Crystal & Symmetry & Functional & Remark & Result \\
\hline
ScHf & P-6m2 & DFT-r2SCAN & - & unit cell volume (2 atoms) 46.38 Å³; volume per atom 23.19 Å³ \\
Ta3MnRh4 & I4/mmm & DFT-r2SCAN & - & unit-cell volume 243.3 Å³; number of formula units Z 2 \\
CrV$_3$P$_4$ & Pm & DFT-r2SCAN & - & unit cell volume 103.9 Å³; number of formula units Z 1; volume per atom 12.99 Å³ \\
Li$_3$AgIn$_4$S$_8$ & P$\bar{4}$ & DFT-r2SCAN & - & unit-cell volume (16 atoms) 373.0 Å³ \\
Co$_5$Ga & C2/m & DFT-r2SCAN & - & volume of the unit cell 135.5 Å³; number of atoms in the cell 12 \\
BiGaN$_2$ & P3m1 & PET-MAD-S 1.6 (machine-learned potential) & - & cell volume (4 atoms) 64.16 Å³ \\
stannite Cu$_2$ZnSiTe$_4$ & I$\bar{4}$2m & HSEsol & - & unit cell volume 415.0 Å³; number of atoms in the cell 16 \\
LuAg$_5$ & C2/m & PET-OMAD-S (machine-learned potential) & doubtful: it relaxed to a cell whose proportions differ from the given one's by over 8% & unit cell volume 218.4 Å³; number of formula units Z 2 \\
TaNbPt$_4$ & Cmmm & DFT-r2SCAN & - & conventional cell volume 194.3 Å³; number of formula units Z 2; volume per atom 16.19 Å³ \\
BaMg$_2$Bi$_2$ & P$\bar{3}$m1 & r²SCAN+rVV10 & - & unit cell volume 168.9 Å³; number of formula units Z 1 \\
gallium (Ga) & P$\bar{1}$ & DFT-r2SCAN & - & volume of the unit cell 54.34 Å³; number of atoms in the cell 3 \\
IrCuAl$_2$ & P4/mmm & DFT-PBEsol & - & unit cell volume (Z = 1) 52.57 Å³ \\
Ir$_3$ZnGa$_2$ & P4/mmm & DFT-r2SCAN & - & unit cell volume (Z = 1) 82.14 Å³ \\
Ta$_2$MoC$_3$ & C2/m & DFT-r2SCAN & - & volume of the conventional unit cell (24 atoms) 262.1 Å³; volume per atom 10.92 Å³ \\
CsUF7 & Pmmn & DFT-r2SCAN & - & volume of the unit cell (18 atoms) 367.6 Å³ \\
V$_3$FeRh$_4$ & Pmc2$_1$ & DFT-r2SCAN & - & unit cell volume 214.2 Å³; number of formula units Z 2 \\
KCu$_2$NbS$_4$ & Ama2 & r²SCAN+SOC & - & volume of the unit cell (Z = 4) 755.1 Å³ \\
GaAl$_4$N$_5$ & I$\bar{4}$ & DFT-r2SCAN & - & conventional cell volume 212.2 Å³; number of atoms in the cell 20; volume per atom 10.61 Å³ \\
MnNi$_2$In$_4$ & P4/mmm & DFT-r2SCAN & - & cell volume (7 atoms) 124.4 Å³; volume per atom 17.77 Å³ \\
Ge$_2$ON$_2$ & Imm2 & DFT-HSE06 & - & unit cell volume (10 atoms) 139.2 Å³; volume per atom 13.92 Å³ \\
CoNbBr6 & C2 & r²SCAN+U+rVV10 & - & cell volume 455.7 Å³; number of formula units Z 2; volume per atom 28.48 Å³ \\
Mg$_3$La$_4$Ag & P4/mmm & DFT-PBEsol & - & conventional cell volume 231.0 Å³; number of formula units Z 1 \\
YCo2BGe & I4mm & DFT-r2SCAN & - & volume of the conventional unit cell 134.7 Å³; number of formula units Z 2 \\
Fe$_3$AlGe$_2$ & P6/mmm & DFT-r2SCAN & doubtful & unit cell volume 87.87 Å³; number of formula units Z 1; volume per atom 14.64 Å³ \\